Computed values

formula & symmetry & theory & lowest q = 0 optical phonon frequency ν$_{opt}$ (minus sign if imaginary) [cm-1] & one-third of the trace of the high-frequency dielectric tensor & n$_{∞}$ (orientational average) & extraordinary minus ordinary refractive index \\
\hline
NaAg₂AlCl₆ (sodium silver aluminum chloride) & No. 146 & PBEsol & 36.59 & 3.614 & 1.901 & -0.055 \\